{"compound": "Zr2RhB6", "space_group": "Pbam", "method": "DFT (r2SCAN)", "resistivity times mean free path along worst axis [×10⁻¹⁶ Ω m²]": 38.1}